We ran r2SCAN+rVV10 shifted to the HSE06 gap on Sr2CaP4 [Fdd2] and found that its refractive index n (λ → ∞) is 2.95, its ε_inf is 8.69, its n at 589 nm is 3.46, its birefringence Δn at long wavelengths is 0.301, its birefringence (λ = 589 nm) is 0.955 and its threshold energy for direct absorption of 1 per micrometer is 1.78 eV.
We ran r2SCAN+rVV10 shifted to the HSE06 gap on monoclinic strontium copper indium telluride SrCuInTe3 [P21/m, no. 11] and found that its refractive index n (λ → ∞) is 3.21, its ε_inf is 10.3, its n at 589 nm is 3.79, its birefringence Δn at long wavelengths is 0.333, its birefringence (λ = 589 nm) is 1.075 and its threshold energy for direct absorption of 1 per micrometer is 0.70 eV.
When cubic cesium cadmium uranium oxide Cs4CdU3O12 [Im-3m, no. 229] is calculated with r2SCAN shifted to the HSE06 gap, the refractive index n (λ → ∞) is 2.09, the ε_inf is 4.35, the n at 589 nm is 2.15, the Abbe no. is 21, the threshold energy for direct absorption of 1 per micrometer is 3.96 eV and the calculated onset energy in excess of the band gap Eg is 0.32 eV.
We ran r2SCAN shifted to the HSE06 gap on RaGd2PdO5 [P4/mbm] and found that its refractive index n (λ → ∞) is 2.19, its ε_inf is 4.80, its n at 589 nm is 2.25, its birefringence Δn at long wavelengths is 0.078, its birefringence (λ = 589 nm) is 0.097 and its Abbe no. is 28.
When Cs2WS4 [Pnma] is calculated with r2SCAN+rVV10 shifted to the HSE06 gap, the refractive index n (λ → ∞) is 2.16, the ε_inf is 4.65, the n at 589 nm is 2.32, the birefringence Δn at long wavelengths is 0.012, the birefringence (λ = 589 nm) is 0.022 and the Abbe no. is 8.2.
We ran r2SCAN+rVV10 shifted to the HSE06 gap on rhombohedral mercury zinc chloride Hg3ZnCl8 [R-3m, no. 166] and found that its refractive index n (λ → ∞) is 1.99, its ε_inf is 3.97, its n at 589 nm is 2.05, its birefringence Δn at long wavelengths is 0.066, its birefringence (λ = 589 nm) is 0.071 and its Abbe no. is 24.
When BaNiCo2Cl8 [P-3] is calculated with r2SCAN+U shifted to the HSE06 gap, the refractive index n (λ → ∞) is 1.83, the ε_inf is 3.36, the n at 589 nm is 1.87, the birefringence Δn at long wavelengths is 0.001, the birefringence (λ = 589 nm) is 0.001 and the Abbe no. is 30.
We ran r2SCAN+U shifted to the HSE06 gap on cubic rubidium zinc cobalt fluoride Rb2ZnCoF6 [Fm-3m, no. 225] and found that its refractive index n (λ → ∞) is 1.53, its ε_inf is 2.34, its n at 589 nm is 1.54, its Abbe no. is 82, its threshold energy for direct absorption of 1 per micrometer is 6.66 eV and its calculated onset energy in excess of the band gap Eg is 1.49 eV.
We ran r2SCAN+rVV10 shifted to the HSE06 gap on monoclinic Rb8O3F2 [C2/m, no. 12] and found that its refractive index n (λ → ∞) is 1.70, its ε_inf is 2.88, its n at 589 nm is 1.91, its birefringence Δn at long wavelengths is 0.050, its birefringence (λ = 589 nm) is 0.184 and its threshold energy for direct absorption of 1 per micrometer is 2.12 eV.
When rhombohedral potassium mercury uranium chloride K2HgUCl6 [R3, no. 146] is calculated with r2SCAN+U shifted to the HSE06 gap, the refractive index n (λ → ∞) is 1.63, the ε_inf is 2.66, the n at 589 nm is 1.66, the birefringence Δn at long wavelengths is 0.010, the birefringence (λ = 589 nm) is 0.014 and the Abbe no. is 28.
When monoclinic C8H8CuN2O6 [P21/c, no. 14] is calculated with r2SCAN+rVV10 shifted to the HSE06 gap, the refractive index n (λ → ∞) is 1.58, the ε_inf is 2.51, the n at 589 nm is 1.60, the birefringence Δn at long wavelengths is 0.125, the birefringence (λ = 589 nm) is 0.132 and the Abbe no. is 65.
When monoclinic C10H16N2O4 [P21, no. 4] is calculated with r2SCAN+rVV10 shifted to the HSE06 gap, the refractive index n (λ → ∞) is 1.65, the ε_inf is 2.71, the n at 589 nm is 1.67, the birefringence Δn at long wavelengths is 0.097, the birefringence (λ = 589 nm) is 0.108 and the Abbe no. is 33.
When tetragonal lithium technetium fluoride Li2TcF6 [P42/mnm, no. 136] is calculated with r2SCAN shifted to the HSE06 gap, the refractive index n (λ → ∞) is 1.57, the ε_inf is 2.47, the n at 589 nm is 1.59, the birefringence Δn at long wavelengths is 0.039, the birefringence (λ = 589 nm) is 0.042 and the Abbe no. is 56.
We ran r2SCAN shifted to the HSE06 gap on trigonal rubidium beryllium protactinium oxide Rb3Be2PaO6 [P-3m1, no. 164] and found that its refractive index n (λ → ∞) is 1.73, its ε_inf is 3.00, its n at 589 nm is 1.76, its birefringence Δn at long wavelengths is 0.004, its birefringence (λ = 589 nm) is 0.003 and its Abbe no. is 37.
We ran r2SCAN+rVV10 shifted to the HSE06 gap on monoclinic Cu2CdI3Br [Cm, no. 8] and found that its refractive index n (λ → ∞) is 2.17, its ε_inf is 4.70, its n at 589 nm is 2.29, its birefringence Δn at long wavelengths is 0.033, its birefringence (λ = 589 nm) is 0.046 and its threshold energy for direct absorption of 1 per micrometer is 2.45 eV.
When tetragonal strontium cadmium chloride SrCdCl4 [I41/a, no. 88] is calculated with r2SCAN+rVV10 shifted to the HSE06 gap, the refractive index n (λ → ∞) is 1.76, the ε_inf is 3.10, the n at 589 nm is 1.79, the birefringence Δn at long wavelengths is 0.020, the birefringence (λ = 589 nm) is 0.023 and the Abbe no. is 40.
When monoclinic barium calcium telluride Ba3CaTe4 [P2/c, no. 13] is calculated with r2SCAN+rVV10 shifted to the HSE06 gap, the refractive index n (λ → ∞) is 2.36, the ε_inf is 5.58, the n at 589 nm is 2.57, the birefringence Δn at long wavelengths is 0.004, the birefringence (λ = 589 nm) is 0.009 and the threshold energy for direct absorption of 1 per micrometer is 2.69 eV.
When orthorhombic cesium silver aluminum fluoride CsAgAlF6 [Pnma, no. 62] is calculated with r2SCAN shifted to the HSE06 gap, the refractive index n (λ → ∞) is 1.60, the ε_inf is 2.57, the n at 589 nm is 1.68, the birefringence Δn at long wavelengths is 0.233, the birefringence (λ = 589 nm) is 0.362 and the threshold energy for direct absorption of 1 per micrometer is 2.81 eV.
When monoclinic sodium bismuth magnesium sulfide NaBiMgS3 [P21/m, no. 11] is calculated with r2SCAN shifted to the HSE06 gap, the refractive index n (λ → ∞) is 2.76, the ε_inf is 7.61, the n at 589 nm is 3.05, the birefringence Δn at long wavelengths is 0.192, the birefringence (λ = 589 nm) is 0.263 and the threshold energy for direct absorption of 1 per micrometer is 2.65 eV.
When orthorhombic lithium hafnium nitride LiHf2N3 [Cmcm, no. 63] is calculated with r2SCAN shifted to the HSE06 gap, the refractive index n (λ → ∞) is 2.53, the ε_inf is 6.41, the n at 589 nm is 2.63, the birefringence Δn at long wavelengths is 0.096, the birefringence (λ = 589 nm) is 0.347 and the threshold energy for direct absorption of 1 per micrometer is 1.58 eV.
When monoclinic sodium calcium lead oxide Na2CaPbO4 [P2/m, no. 10] is calculated with r2SCAN shifted to the HSE06 gap, the refractive index n (λ → ∞) is 1.95, the ε_inf is 3.81, the n at 589 nm is 2.04, the birefringence Δn at long wavelengths is 0.134, the birefringence (λ = 589 nm) is 0.153 and the threshold energy for direct absorption of 1 per micrometer is 2.73 eV.
We ran r2SCAN+U shifted to the HSE06 gap on triclinic TlMn(SO4)2 [P-1, no. 2] and found that its refractive index n (λ → ∞) is 1.82, its ε_inf is 3.31, its n at 589 nm is 1.89, its birefringence Δn at long wavelengths is 0.158, its birefringence (λ = 589 nm) is 0.225 and its Abbe no. is 12.
We ran r2SCAN+U shifted to the HSE06 gap on FrMgFeF6 [Imma] and found that its refractive index n (λ → ∞) is 1.52, its ε_inf is 2.30, its n at 589 nm is 1.53, its birefringence Δn at long wavelengths is 0.008, its birefringence (λ = 589 nm) is 0.009 and its Abbe no. is 57.
When rhombohedral calcium scandium titanium oxide CaSc2TiO6 [R3, no. 146] is calculated with r2SCAN shifted to the HSE06 gap, the refractive index n (λ → ∞) is 2.03, the ε_inf is 4.14, the n at 589 nm is 2.08, the birefringence Δn at long wavelengths is 0.059, the birefringence (λ = 589 nm) is 0.064 and the Abbe no. is 32.
When Na2NpN3 [C2/m] is calculated with r2SCAN shifted to the HSE06 gap, the refractive index n (λ → ∞) is 2.68, the ε_inf is 7.17, the n at 589 nm is 3.23, the birefringence Δn at long wavelengths is 0.701, the birefringence (λ = 589 nm) is 1.222 and the threshold energy for direct absorption of 1 per micrometer is 2.15 eV.
When rhombohedral potassium lanthanum terbium selenide K4LaTb3Se8 [R-3m, no. 166] is calculated with r2SCAN+rVV10 shifted to the HSE06 gap, the refractive index n (λ → ∞) is 2.28, the ε_inf is 5.20, the n at 589 nm is 2.43, the birefringence Δn at long wavelengths is 0.130, the birefringence (λ = 589 nm) is 0.179 and the threshold energy for direct absorption of 1 per micrometer is 3.30 eV.
When monoclinic C9H19ClN2O2S2Si [Pc, no. 7] is calculated with r2SCAN+rVV10 shifted to the HSE06 gap, the refractive index n (λ → ∞) is 1.68, the ε_inf is 2.83, the n at 589 nm is 1.71, the birefringence Δn at long wavelengths is 0.098, the birefringence (λ = 589 nm) is 0.105 and the Abbe no. is 41.
When tetragonal magnesium protactinium fluoride MgPaF6 [I4/m, no. 87] is calculated with r2SCAN shifted to the HSE06 gap, the refractive index n (λ → ∞) is 1.40, the ε_inf is 1.96, the n at 589 nm is 1.41, the birefringence Δn at long wavelengths is 0.000, the birefringence (λ = 589 nm) is 0.000 and the Abbe no. is 78.
We ran r2SCAN+rVV10 shifted to the HSE06 gap on triclinic Ba(OH)I·4H2O [P-1, no. 2] and found that its refractive index n (λ → ∞) is 1.66, its ε_inf is 2.75, its n at 589 nm is 1.68, its birefringence Δn at long wavelengths is 0.018, its birefringence (λ = 589 nm) is 0.019 and its Abbe no. is 37.
We ran r2SCAN shifted to the HSE06 gap on CaAcReO6 [P312] and found that its refractive index n (λ → ∞) is 2.16, its ε_inf is 4.67, its n at 589 nm is 2.27, its birefringence Δn at long wavelengths is 0.010, its birefringence (λ = 589 nm) is 0.003 and its Abbe no. is 14.
When X1-Nd2SiO5 is calculated with r2SCAN shifted to the HSE06 gap, the refractive index n (λ → ∞) is 1.86, the ε_inf is 3.44, the n at 589 nm is 1.88, the birefringence Δn at long wavelengths is 0.039, the birefringence (λ = 589 nm) is 0.042 and the Abbe no. is 51.
We ran r2SCAN+U+rVV10 shifted to the HSE06 gap on triclinic nickel tantalum fluoride NiTa2F12 [P-1, no. 2] and found that its refractive index n (λ → ∞) is 1.58, its ε_inf is 2.49, its n at 589 nm is 1.59, its birefringence Δn at long wavelengths is 0.020, its birefringence (λ = 589 nm) is 0.021 and its Abbe no. is 60.